compound  symmetry  functional  result  observed
BiO8P2Tl  I-4  r2SCAN  density ρ 7.35 g/cc; energy relative to competing phases 52 meV per atom; E_coh 4.70 eV atom⁻¹  -
barium zinc pyrophosphate  C2  r2SCAN  density ρ 3.95 g/cc; energy relative to competing phases 74 meV per atom; E_coh 5.29 eV atom⁻¹  -
F5H4NO2  C2  optB86b-vdW  density ρ 1.82 g/cc; energy relative to competing phases 35 meV per atom  -
BaBiCs  P4/nmm  r2SCAN+rVV10  density ρ 4.93 g/cc; E_coh 2.74 eV atom⁻¹  -
InTe  Fm-3m  r2SCAN  density ρ 6.66 g/cc; energy relative to competing phases 90 meV per atom; E_coh 2.72 eV atom⁻¹; density of states at the Fermi level 0.46 per eV per atom  InTe (I4/mcm): density 6.29 g/cm³ (298 K)
PbPd2Tl2  P-3m1  r2SCAN  density ρ 12.17 g/cc; E_coh 3.20 eV atom⁻¹; density of states at the Fermi level 0.366 per eV per atom  -
NiAs-type MgSe  P63/mmc  PBEsol  density ρ 4.222 g/cc; average nearest-neighbor distance ⟨dNN⟩ 2.729 Å; a-axis length 3.831 Å; unit cell dimension c 6.392 Å; d_min(Mg–any atom) 2.729 Å  MgSe (rock salt, Fm-3m): density 4.21 g/cm³
Ru4SiTaTi2  P4/mmm  r2SCAN  density ρ 10.39 g/cc; E_coh 6.65 eV atom⁻¹; density of states at the Fermi level 0.45 per eV per atom  -